Simulation summary

## ZrTi2Ni2Pd2As4 in Pm
r²SCAN results
volume: 16.1 Å³ per atom

## Ag4C4N4Te3S in Pm, +1.5% biaxial strain in the (001) plane
PBEsol results
volume: 24.7 Å³ per atom

## Na2TbWO4(PO4) in Ibca
r²SCAN results
volume: 14.5 Å³ per atom

## PdPtZnAl in F-43m
r²SCAN results
volume: 14.1 Å³ per atom